MnCo3Se4 in P-4m2 by r²SCAN+rVV10 → unit-cell volume 1728 Å³, number of atoms in the cell 80
Au8Ag4Ca in I4/mmm by r2SCAN meta-GGA → unit-cell volume (Z = 2) 494.3 Å³, volume per atom 19.01 Å³
Al4GaRhSc in P4/mmm by DFT (PBEsol) → unit-cell volume 116.0 Å³, number of formula units Z 1
GaCuPdLa in R3m by HISS+SOC → unit-cell volume (hexagonal axes, Z = 3) 246.1 Å³
Co2Ir2C in P4/mmm by PET-OMat-S (machine-learned potential) → unit-cell volume 59.04 Å³, number of formula units Z 1, volume per atom 11.81 Å³
antifluorite Rb2O in Fm-3m by PET-OMATPES (a learned potential that was trained on r²SCAN), at its own relaxed structure and not DFT's → unit-cell volume 307.4 Å³, number of formula units Z 4
AuSeCl in P21/c by r²SCAN+D4 → unit-cell volume 311.6 Å³, number of formula units Z 4
AuY2RbTe4 in Cmcm by r2SCAN meta-GGA → unit-cell volume (32 atoms) 1064 Å³
PbHfO3 in Ima2 by PET-MAD-S 1.6 (machine-learned potential) → unit-cell volume 303.5 Å³, number of formula units Z 4
ScBi2Ag3Se6 in P-3m1 by DFT (PBE) → unit-cell volume 291.1 Å³, number of atoms in the cell 12, volume per atom 24.26 Å³
cubic VCaO3 by SevenNet-l3i5 (machine-learned potential) → unit-cell volume 56.87 Å³, number of atoms in the cell 5, volume per atom 11.37 Å³
Cu5Pd2Mn in Pbam by r2SCAN meta-GGA → unit-cell volume 204.6 Å³, number of atoms in the cell 16
Nb2TaZr2N5 in Imm2 by SevenNet-l3i5 (machine-learned potential) → unit-cell volume (20 atoms) 229.2 Å³, volume per atom 11.46 Å³
Ta2NaKO6 in P4/mmm by DFT (PBEsol) → unit-cell volume (10 atoms) 124.7 Å³
Sn3MgO4 in P4mm by rev-vdW-DF2 → unit-cell volume (Z = 1) 143.4 Å³
Y2Ba2O5 in Pnma by r2SCAN meta-GGA → unit-cell volume (36 atoms) 668.9 Å³
TiGe in Cmcm by MACE-MPA-0 (machine-learned potential) → unit-cell volume (Z = 4) 128.3 Å³
CaSnSe2 in P4/mmm by PBEsol+D3(BJ) → unit-cell volume (4 atoms) 101.5 Å³
SnPb4S4Se in R-3m by DFT (PBEsol) → unit-cell volume (hexagonal axes) 774.1 Å³, number of atoms in the cell 30, volume per atom 25.80 Å³
orthorhombic Ca3AsN by r2SCAN meta-GGA → unit-cell volume (20 atoms) 426.6 Å³
K8MnGa4Al3O16(OH)4 in P1 by r2SCAN meta-GGA → unit-cell volume 568.0 Å³, number of atoms in the cell 40, volume per atom 14.20 Å³
NiPtCu4Fe2 in Amm2 by EAM (force field) → unit-cell volume (16 atoms) 187.4 Å³, volume per atom 11.71 Å³
HfSi in Cmmm by PET-OMat-S (machine-learned potential) → unit-cell volume 71.12 Å³, number of formula units Z 2
D03 Mn3Si by PET-OMat-S (machine-learned potential) → unit-cell volume (16 atoms) 177.4 Å³, volume per atom 11.09 Å³
MgCoRuTa in F-43m by DFT-LDA → unit-cell volume 218.9 Å³, number of formula units Z 4, volume per atom 13.68 Å³
CsAgHgSe2 in I-4m2 by r2SCAN meta-GGA → unit-cell volume (10 atoms) 294.1 Å³
NiPrSb2 in P4/nmm by r2SCAN meta-GGA → unit-cell volume (Z = 2) 191.8 Å³
SrCa2Ni3O6 in Cmmm by DFT (PBE) → unit-cell volume (Z = 2) 290.9 Å³
beta-TaNO in P21/c by PET-MAD-S 1.6 (machine-learned potential) → unit-cell volume 128.3 Å³, number of atoms in the cell 12, volume per atom 10.69 Å³
zincblende ZnSe by DFT (PBEsol) → unit-cell volume (Z = 4) 178.8 Å³, volume per atom 22.35 Å³
In5B2N7 in R3m by GFN1-xTB (tight binding) → unit-cell volume (hexagonal axes) 586.1 Å³, number of formula units Z 3
Pt3NiW in Cm by EAM (force field) → unit-cell volume 146.2 Å³, number of formula units Z 2